Calculations on LaTiO2N (I212121) with r2SCANh yield a computed band gap of 2.24 eV.
Calculations on SrPbMn2Cl8 (I-4m2, #119) with DFT-HSE06 yield a computed band gap of 4.74 eV.
Calculations on YFePdSi2 (100) (I-4m2, #119) (thickness t = 11.8 Å) with DFT-HSE06 yield a computed band gap of 0.00 eV.
Calculations on HfRuVSi2 (I-4m2, #119) with HISS yield a computed band gap of 0.00 eV.
Calculations on LiGaO2 (lithium gallate) (R3m, #160) with GW (G0W0@HSE06) yield a computed band gap of 3.61 eV. When LiGaO2 (orthorhombic, Pna21) is measured, the band gap is 5.6 eV.
With DFT-r2SCAN, we obtain for SiO2 (silica) (Cmcm, #63) a computed band gap of 6.18 eV. Experiment gives SiO2 (amorphous, fused silica) a band gap of 9.0 eV (298 K).
With DFT-HSE06, we obtain for KSbSe2 (P-1) a computed band gap of 2.09 eV.
Calculations on GaSb (gallium antimonide) (R-3m, #166) (uniaxially strained by +2% along [0001]) with DFT-PBEsol yield a computed band gap of 0.00 eV. Measurements on unstrained GaSb (zincblende, F-43m) find a band gap of 0.73 eV (300 K).
With rev-vdW-DF2, we obtain for 2H-tungsten diselenide (P6_3/mmc, #194) a computed band gap of 0.94 eV. In the lab, it shows a band gap of 1.2 eV (layer-type).
Calculations on CePt2Al2 (P4/nmm, #129) with DFT-r2SCAN yield a computed band gap of 0.00 eV.
Calculations on NiTeBr (C2/m, #12) with rev-vdW-DF2 yield a computed band gap of 0.00 eV.
Calculations on NaSr3Sb2H (100) (Immm, #71) (thickness t = 7.1 Å) with DFT-HSE06 (remark: doubtful: the run may have ended in a false, metastable or unconverged electronic or spin state) yield a computed band gap of 0.00 eV.
Calculations on Ca4Ru2O9 (P2_1/c, #14) with DFT-HSE06 yield a computed band gap of 2.56 eV.
Calculations on V3Se (I-42m, #121) with r2SCAN+D3(BJ)-ATM yield a computed band gap of 0.00 eV.
Calculations on Au2AgNiIn2 (C2, #5) (+2% (010) biaxial strain) with vdW-DF3-opt2 yield a computed band gap of 0.00 eV.
With DFT-HSE06, we obtain for CsPbBr3 (I4/mcm) (+0.8% biaxial strain in the (110) plane) a computed band gap of 2.52 eV.
Calculations on SrCa2PbBr8 (P2/m, #10) with DFT-HSE06 yield a computed band gap of 4.68 eV.
With DFT-PBEsol, we obtain for SnHfO3 (P21/m) a computed band gap of 1.70 eV.
With DFT-HSE06, we obtain for Ba6AsS2I3 (C2/m) a computed band gap of 0.00 eV.
Calculations on Rb3Ca2BiO6 (C2/m, #12) with DFT-HSE06 yield a computed band gap of 3.21 eV.
Calculations on TiVTaS6 (P3m1, #156) with HSE06+D3(BJ) yield a computed band gap of 0.00 eV.
Calculations on FeCrTeO6 (P-421m) with DFT-HSE06 yield a computed band gap of 3.01 eV.
With DFT-r2SCAN, we obtain for Ca2Pt3AuAl4 (P-4m2) a computed band gap of 0.00 eV.
Calculations on YScGeO5 (C2/c, #15) with DFT-HSE06 yield a computed band gap of 5.35 eV.